DFT results

Crystal & Space group & Functional & Remark & Formation enthalpy [eV/atom] & measured \\
\hline
LaZrPN4 & Cmcm & r²SCAN+rVV10 & - & -1.52 & - \\
W2Re2S3Se5 & P3m1 & DFT (LDA) & doubtful: it includes the strain energy of another functional's geometry & -0.51 & - \\
LaCoC & P63/mmc & DFT-r2SCAN & - & -0.12 & - \\
TiTa2Ru3 & P4/mmm & DFT-r2SCAN & - & -0.51 & - \\
ThScPbBi & R3m & DFT-r2SCAN & - & -0.64 & - \\
ordered W0.75Mo0.25Al & P4mm & DFT-PBE & - & -0.13 & - \\
ZnC8 & P-3m1 & r²SCAN+rVV10 & - & 0.04 & - \\
AgCO2 & P21/c & r²SCAN+rVV10 & - & -0.86 & formation enthalpy -669 kJ/mol for Ag2C2O4 \\